Simulation summary

We ran r2SCAN on V2CrCo in P4/mmm and found that its cell volume V is 48.40 Å³, its number of atoms in the cell is 4 and its volume per atom is 12.10 Å³.